Computed values

crystal & space group & theory & remark & result \\
\hline
Ti$_3$IrSi$_4$ & Pm, monoclinic & r2SCAN & - & cell volume 115.0 Å³; number of formula units Z 1; volume per atom 14.37 Å³ \\
Sc$_3$CuAu$_2$Zn$_3$ & P$\bar{6}$2m, hexagonal & r2SCAN & - & unit cell volume 156.6 Å³; number of atoms in the cell 9; volume per atom 17.40 Å³ \\
RuCu$_4$ & I4/mmm, tetragonal & r2SCAN & - & volume of the conventional unit cell (10 atoms) 119.5 Å³ \\
Ti$_2$PdPtZn$_2$In$_2$ & P$\bar{4}$m2, tetragonal & MS-PBEl & - & volume of the conventional unit cell (8 atoms) 131.2 Å³ \\
Cs$_2$MnFeCl$_6$ & P$\bar{3}$m1, trigonal & r2SCAN+U+rVV10 & - & cell volume (Z = 1) 272.5 Å³ \\
NbReSe$_4$ & Pmma, orthorhombic & optB86b-vdW & - & unit-cell volume 251.3 Å³; number of formula units Z 2 \\
zinc-blende SnGe & - & PET-OMAD-S (machine-learned potential) & - & unit-cell volume 228.1 Å³; number of formula units Z 4 \\
K$_2$HfO$_3$ & P6$_3$/mcm, hexagonal & r2SCAN & - & cell volume V (Z = 4) 362.9 Å³; volume per atom 15.12 Å³ \\
YTaO$_4$ & I$\bar{4}$m2, tetragonal & SCAN & - & unit-cell volume 175.6 Å³; number of atoms in the cell 12 \\
CsRb$_4$GeO$_3$(NH)(NH$_2$) & P$\bar{1}$, triclinic & B3LYP & - & volume of the unit cell (28 atoms) 567.8 Å³ \\
Li$_2$SnS$_3$ & Cc, monoclinic & r2SCAN & - & unit cell volume (Z = 4) 530.2 Å³; volume per atom 22.09 Å³ \\
Tl$_2$TeI$_6$ & P4/mnc, tetragonal & r2SCAN+rVV10 & - & cell volume V 720.0 Å³; number of formula units Z 2 \\
C11H15BINO4 & P21 & r2SCAN+rVV10 & - & cell volume V 636.9 Å³; number of atoms in the cell 66 \\
Mn3Si & Fm-3m & HISS & doubtful & unit cell volume (16 atoms) 249.5 Å³ \\
BaPdPbSi2 & I4mm & HSE06 & - & volume of the conventional unit cell (Z = 2) 231.0 Å³ \\
Ti$_6$Ru$_5$Ir & Immm, orthorhombic & r2SCAN & - & volume of the unit cell 347.0 Å³; number of atoms in the cell 24; volume per atom 14.46 Å³ \\